Calculated properties

monoclinic Ba$_{2}$S$_{3}$ (No. 8) | HSE06 | computed least direct gap 2.99 eV | computed band gap with spin-orbit coupling 2.91 eV
monoclinic Ge$_{2}$O$_{3}$Se (No. 5) | HSE06 | computed least direct gap 3.67 eV | computed band gap with spin-orbit coupling 3.62 eV
Ba3In2O5F2 (I4/mmm) | HSE06 | computed least direct gap 4.29 eV | computed band gap with spin-orbit coupling 3.22 eV
C3H8ClNO4 (P21/c) | HSE06 | computed least direct gap 8.24 eV | computed band gap with spin-orbit coupling 8.17 eV
orthorhombic Sr$_{3}$Sb$_{2}$O (No. 55) | r2SCAN+rVV10 | computed least direct gap 0.47 eV | computed band gap with spin-orbit coupling 0.31 eV
orthorhombic BaCeAuSe$_{2}$S (No. 63) | HSE06 | computed least direct gap 2.36 eV
trigonal calcium arsenide (No. 164) | HSE06 | computed least direct gap 2.09 eV | computed band gap with spin-orbit coupling 1.79 eV
rhombohedral AgBi(SO$_{4}$)$_{2}$ (No. 148) | HSE06 | computed least direct gap 5.59 eV | computed band gap with spin-orbit coupling 4.21 eV | computed least direct gap with spin-orbit coupling 4.42 eV